Simulation summary

At the DFT (r2SCAN) level, Y4C2TeSe [P-6m2, hexagonal] shows a reflectance dip wavelength of 410 nm and a reflectance at the local minimum of the reflection spectrum of 24 %.

At the r²SCAN+rVV10 level, PdPtTe3 [R-3, rhombohedral] shows a reflectance dip wavelength of 600 nm and a reflectance at the local minimum of the reflection spectrum of 53 %.

At the DFT (r2SCAN) level, SrAg2Zn2 [I4/mmm, tetragonal] shows a reflectance dip wavelength of 600 nm and a reflectance at the local minimum of the reflection spectrum of 74 %.

At the DFT (r2SCAN) level, Pt5SnP [P4/mmm, tetragonal] shows a reflectance dip wavelength of 630 nm and a reflectance at the local minimum of the reflection spectrum of 50 %.

At the DFT (r2SCAN) level, SrY3Al8 [P3m1, trigonal] shows a reflectance dip wavelength of 490 nm and a reflectance at the local minimum of the reflection spectrum of 55 %.

According to DFT (r2SCAN), MgNi2Ga2 [P4/mbm, tetragonal] has a reflectance dip wavelength of 390 nm and a reflectance at the local minimum of the reflection spectrum of 40 %.

At the DFT (r2SCAN) level, MoAlSi [Fdd2] shows a reflectance dip wavelength of 390 nm and a reflectance at the local minimum of the reflection spectrum of 40 %.

According to DFT (r2SCAN), Ni5Al6 [Immm, orthorhombic] has a reflectance dip wavelength of 580 nm and a reflectance at the local minimum of the reflection spectrum of 38 %.

At the r²SCAN+rVV10 level, BaPdBi [P-6m2, hexagonal] shows a reflectance dip wavelength of 430 nm and a reflectance at the local minimum of the reflection spectrum of 20 %.

According to DFT (r2SCAN), ScMgAuGa [F-43m] has a reflectance dip wavelength of 540 nm and a reflectance at the local minimum of the reflection spectrum of 43 %.

According to DFT (r2SCAN), Fe3RhO [Pm-3m, cubic] has a reflectance dip wavelength of 560 nm and a reflectance at the local minimum of the reflection spectrum of 51 %.

According to DFT (r2SCAN), HfIrAl [Pnma] has a reflectance dip wavelength of 480 nm and a reflectance at the local minimum of the reflection spectrum of 46 %.

At the DFT (r2SCAN) level, Zr4AlPN2 [P-6m2] shows a reflectance dip wavelength of 650 nm and a reflectance at the local minimum of the reflection spectrum of 52 %.

According to DFT (r2SCAN), HfCuIn [P63mc, hexagonal] has a reflectance dip wavelength of 520 nm and a reflectance at the local minimum of the reflection spectrum of 45 %.

According to DFT (r2SCAN), L21 Mn2TiSi has a reflectance dip wavelength of 480 nm and a reflectance at the local minimum of the reflection spectrum of 51 %.

According to r²SCAN+rVV10, Cu3GaTe4 [R3m, rhombohedral] has a reflectance dip wavelength of 550 nm and a reflectance at the local minimum of the reflection spectrum of 16 %.